Simulation summary

| Formula | Symmetry | Case | Method | Remark | Result |
|---|---|---|---|---|---|
| LaPt₂Si(150) surface | Cmcm | - | r2SCAN | - | WF 3.63 eV |
| Pd8Zn | I4/mmm | - | r2SCAN | - | Drude plasma energy ħΩ_p 5.72 eV; v_F,rms 3.73 ×10⁵ m/s; product of electrical resistivity ρ and carrier mean free path λ 7.13 ×10⁻¹⁶ Ω m²; smallest principal plasma frequency 5.59 eV; largest principal plasma frequency 5.98 eV; figure of merit ρλ along the optimal transport axis 6.77 ×10⁻¹⁶ Ω m² |
| RbCaAs | P4/nmm | at 300 K | r2SCAN+rVV10 | - | κ-weighted median phonon group velocity for transport along the least conductive direction 1.4 km/s; median τ of heat-carrying phonons along the direction of lowest κ 8.7 ps |
| Y₄ZrN₅ | I4/mmm | - | r2SCAN with the coupling to phonons | - | r2SCAN electronic specific heat coefficient γ, including any spin-orbit correction 4.71 mJ/(mol K²) |
| AlB₂ | P6/mmm | single cobalt impurity atom | r2SCAN | it replaces Al | ΔH_soln (at solute saturation) 1.47 eV; solute relaxation volume -2.5 Å³ per solute atom; impurity moment μ_imp 1.7 μB |
| AuH₄WNS₄ | I4̄ | on the lattice of AgH4WNS4 | DD-PBE0+SOC | - | calculated band gap E_g 2.41 eV |
| Ni₂SnSb | P6̄m2 | +2.4% biaxial strain in the (0001) plane, other dimensions held | r2SCAN | - | average nearest-neighbor distance 2.577 angstrom; minimum first-shell distance around Sn 2.656 angstrom; distance from Sn to its farthest first-shell neighbor 2.656 angstrom |
| ScZnAg₂ | P4mm | on the lattice of ScAuAg2 | PBEsol | - | near-Fermi-level density of states (DOS, window half-width ≈ 0.2 eV) 0.645 states/eV per atom; mean magnitude of the group velocity on the Fermi surface 3.925 10⁵ m/s; ħω_p (directional average) 4.633 eV; Drude ħω_p (ab-plane component) 4.499 eV; c-axis Drude plasma frequency 4.891 eV; ρ × λ (directional average) 11.44 10⁻¹⁶ Ω m² |